DFT (r2SCAN) gives Ag1 Ga1 La2 S5 [Cmc2_1] a mean phonon frequency (Ag) of 65 cm-1, a mean phonon frequency (La) of 104 cm-1, a mean phonon frequency (Ga) of 172 cm-1 and a mean phonon frequency (S) of 224 cm-1.

DFT (r2SCAN) predicts that Ir1 O12 Sc6 [R-3] has a mean phonon frequency (Sc) of 271 cm-1, a mean phonon frequency (Ir) of 204 cm-1 and a mean phonon frequency (O) of 440 cm-1.

DFT (r2SCAN) predicts that As1 Ca1 Na1 O4 [Pnma] has a mean phonon frequency (Na) of 196 cm-1, a mean phonon frequency (Ca) of 227 cm-1, a mean phonon frequency (As) of 327 cm-1 and a mean phonon frequency (O) of 445 cm-1.

DFT (r2SCAN) predicts that Ca2Sc2Si2O [I4/mmm] has a mean phonon frequency of 233 cm-1, a Debye temperature of the mean phonon frequency of 447 K, a widest phonon gap of 28 cm-1, a zero point energy of 43.4 meV/atom and an isochoric specific heat at 298 K of 0.641 J/(g K).